{"compound": "ordered Ta0.5Nb0.5Ir", "space_group": "P4/mmm", "method": "r2SCAN meta-GGA", "minimum niobium–iridium bond distance d_min [Å]": 2.80, "minimum tantalum–iridium bond distance d_min [Å]": 2.80}
{"compound": "Ti4CoSn", "space_group": "P4/mcc", "method": "r2SCAN meta-GGA", "minimum titanium–cobalt bond distance d_min [Å]": 2.52, "first-neighbor distance r(Sn–Sn) [Å]": 2.67}
{"compound": "LaCu2Al9", "space_group": "I41/amd", "method": "r2SCAN meta-GGA", "minimum copper–aluminum bond distance d_min [Å]": 2.58, "minimum lanthanum–aluminum bond distance d_min [Å]": 3.34}
{"compound": "VPd2Pt", "space_group": "I4/mmm", "method": "r2SCAN meta-GGA", "first-neighbor distance r(Pd–Pd) [Å]": 2.71, "minimum vanadium–platinum bond distance d_min [Å]": 2.71}
{"compound": "TaNbB3", "space_group": "Cmcm", "method": "r2SCAN meta-GGA", "first-neighbor distance r(B–B) [Å]": 1.80, "minimum tantalum–boron bond distance d_min [Å]": 2.36, "minimum niobium–boron bond distance d_min [Å]": 2.44}
{"compound": "LaFeCN", "space_group": "P4/nmm", "method": "r2SCAN meta-GGA", "minimum carbon–nitrogen bond distance d_min [Å]": 1.41, "minimum iron–carbon bond distance d_min [Å]": 2.19, "minimum lanthanum–nitrogen bond distance d_min [Å]": 2.55}
{"compound": "La6YSe8", "space_group": "Fm-3m", "method": "r2SCAN+rVV10", "minimum yttrium–selenium bond distance d_min [Å]": 2.91, "minimum lanthanum–selenium bond distance d_min [Å]": 3.02}
{"compound": "Ge13Sb13Te32", "space_group": "P1", "method": "r2SCAN+rVV10", "minimum germanium–tellurium bond distance d_min [Å]": 2.69, "minimum antimony–tellurium bond distance d_min [Å]": 2.77}
{"compound": "AgGaSn2", "space_group": "P4/mmm", "method": "r2SCAN meta-GGA", "minimum silver–tin bond distance d_min [Å]": 3.07, "minimum gallium–tin bond distance d_min [Å]": 3.16}
{"compound": "Y2Zn2Te", "space_group": "P-6m2", "method": "r2SCAN meta-GGA", "first-neighbor distance r(Zn–Zn) [Å]": 2.46, "minimum yttrium–zinc bond distance d_min [Å]": 3.09, "minimum yttrium–tellurium bond distance d_min [Å]": 3.18}
{"compound": "Sc4O5", "space_group": "I4/m", "method": "r2SCAN meta-GGA", "minimum scandium–oxygen bond distance d_min [Å]": 2.15}
{"compound": "MgMnCu4In2", "space_group": "P4/mmm", "method": "r2SCAN meta-GGA", "minimum copper–indium bond distance d_min [Å]": 2.67, "minimum manganese–copper bond distance d_min [Å]": 2.67, "minimum magnesium–copper bond distance d_min [Å]": 2.74}
{"compound": "CsTiSnCl6", "space_group": "C2", "method": "r2SCAN+U+rVV10", "minimum titanium–chlorine bond distance d_min [Å]": 2.39, "minimum tin–chlorine bond distance d_min [Å]": 2.65, "minimum cesium–chlorine bond distance d_min [Å]": 3.38}
{"compound": "CuAg3Au2", "space_group": "P-1", "method": "r2SCAN meta-GGA", "minimum copper–gold bond distance d_min [Å]": 2.70, "minimum copper–silver bond distance d_min [Å]": 2.74, "first-neighbor distance r(Ag–Ag) [Å]": 2.78}
{"compound": "Na3Cu(NO3)(P2O7)·3H2O", "space_group": "P21/m", "method": "r2SCAN meta-GGA", "minimum hydrogen–oxygen bond distance d_min [Å]": 0.97, "minimum nitrogen–oxygen bond distance d_min [Å]": 1.25, "minimum phosphorus–oxygen bond distance d_min [Å]": 1.51, "minimum copper–oxygen bond distance d_min [Å]": 1.94, "minimum sodium–oxygen bond distance d_min [Å]": 2.28}
{"compound": "Sc6FeRh5", "space_group": "Immm", "method": "r2SCAN meta-GGA", "minimum scandium–iron bond distance d_min [Å]": 2.73, "minimum scandium–rhodium bond distance d_min [Å]": 2.75}
{"compound": "BaTa(BF4)F6", "space_group": "P2/c", "method": "r2SCAN meta-GGA", "minimum boron–fluorine bond distance d_min [Å]": 1.39, "minimum tantalum–fluorine bond distance d_min [Å]": 1.86, "minimum barium–fluorine bond distance d_min [Å]": 2.65}
{"compound": "Mg6RhIr2", "space_group": "P-3m1", "method": "r2SCAN meta-GGA", "minimum magnesium–rhodium bond distance d_min [Å]": 2.51, "minimum magnesium–iridium bond distance d_min [Å]": 2.63}
{"compound": "MnRh4Zn5", "space_group": "C2/m", "method": "r2SCAN meta-GGA", "minimum rhodium–zinc bond distance d_min [Å]": 2.52, "minimum manganese–zinc bond distance d_min [Å]": 2.59}
{"compound": "Ba2Pd2Zn15", "space_group": "R-3m", "method": "r2SCAN meta-GGA", "first-neighbor distance r(Zn–Zn) [Å]": 2.55, "minimum palladium–zinc bond distance d_min [Å]": 2.75, "minimum barium–palladium bond distance d_min [Å]": 3.19}
{"compound": "C12H9BrClN3O4", "space_group": "P-1", "method": "r2SCAN+rVV10", "minimum hydrogen–nitrogen bond distance d_min [Å]": 1.02, "minimum carbon–hydrogen bond distance d_min [Å]": 1.08, "minimum oxygen–nitrogen bond distance d_min [Å]": 1.23, "minimum carbon–oxygen bond distance d_min [Å]": 1.25, "minimum carbon–nitrogen bond distance d_min [Å]": 1.32, "first-neighbor distance r(C–C) [Å]": 1.37}
{"compound": "CaGaNbO5", "space_group": "C2/c", "method": "r2SCAN meta-GGA", "minimum gallium–oxygen bond distance d_min [Å]": 1.83, "minimum niobium–oxygen bond distance d_min [Å]": 1.96, "minimum calcium–oxygen bond distance d_min [Å]": 2.34}
{"compound": "KRh2As2", "space_group": "I4/mmm", "method": "r2SCAN meta-GGA", "minimum rhodium–arsenic bond distance d_min [Å]": 2.43, "minimum potassium–arsenic bond distance d_min [Å]": 3.45}
{"compound": "AcGaTiO5", "space_group": "C2/c", "method": "r2SCAN meta-GGA", "minimum gallium–oxygen bond distance d_min [Å]": 1.84, "minimum titanium–oxygen bond distance d_min [Å]": 1.90, "minimum actinium–oxygen bond distance d_min [Å]": 2.52}
{"compound": "Hf2CrMn3", "space_group": "R-3m", "method": "r2SCAN meta-GGA", "minimum chromium–manganese bond distance d_min [Å]": 2.50, "minimum hafnium–manganese bond distance d_min [Å]": 2.91}
{"compound": "Cu5SnP", "space_group": "P4/mmm", "method": "r2SCAN meta-GGA", "minimum copper–phosphorus bond distance d_min [Å]": 2.35, "first-neighbor distance r(Cu–Cu) [Å]": 2.58, "minimum copper–tin bond distance d_min [Å]": 2.70}
{"compound": "Ni6Ge2Sb", "space_group": "P-62m", "method": "r2SCAN meta-GGA", "minimum nickel–germanium bond distance d_min [Å]": 2.31, "minimum nickel–antimony bond distance d_min [Å]": 2.52}
{"compound": "Cu(OH)Cl", "space_group": "P21/c", "method": "r2SCAN+rVV10", "minimum oxygen–hydrogen bond distance d_min [Å]": 0.98, "minimum copper–oxygen bond distance d_min [Å]": 1.97, "minimum hydrogen–chlorine bond distance d_min [Å]": 2.25}
{"compound": "SrBiFeTiO6", "space_group": "R3", "method": "r2SCAN+U", "minimum titanium–oxygen bond distance d_min [Å]": 1.87, "minimum iron–oxygen bond distance d_min [Å]": 1.98, "minimum bismuth–oxygen bond distance d_min [Å]": 2.25, "minimum strontium–oxygen bond distance d_min [Å]": 2.55}
{"compound": "Y2NiRh4P3", "space_group": "P-4m2", "method": "r2SCAN meta-GGA", "minimum rhodium–phosphorus bond distance d_min [Å]": 2.26, "minimum nickel–rhodium bond distance d_min [Å]": 2.37, "minimum yttrium–rhodium bond distance d_min [Å]": 3.06}
{"compound": "C16H17ClO", "space_group": "P-1", "method": "r2SCAN+rVV10", "minimum carbon–hydrogen bond distance d_min [Å]": 1.08, "minimum carbon–oxygen bond distance d_min [Å]": 1.22, "first-neighbor distance r(C–C) [Å]": 1.34, "minimum carbon–chlorine bond distance d_min [Å]": 1.74}
{"compound": "SrMgIn2", "space_group": "P4/mmm", "method": "r2SCAN meta-GGA", "minimum magnesium–indium bond distance d_min [Å]": 3.09, "minimum strontium–indium bond distance d_min [Å]": 3.51}